Computed values

In₄Ti₂Y (space group I4/mmm, No. 139) / r2SCAN (remark: With all its spins parallel, the crystal lies 16 meV per spin above this order in r2SCAN, which is far more than in the model. So its spins don't follow the model, and none of these values can be relied on) / Curie-Weiss temperature θCW 289 K
CoBaP₂O₇ (space group P1̄, No. 2) / r²SCAN+U / Curie-Weiss temperature θCW -5.3 K
VSe (space group P63/mmc) / r2SCAN / Curie-Weiss temperature θCW -544 K; vs expt.: Curie-Weiss temperature = -2570 K (α)
K₂Co(SO₄)₂·6H₂O (space group P2₁/c, No. 14) / r²SCAN+U / Curie-Weiss temperature θCW 0.043 K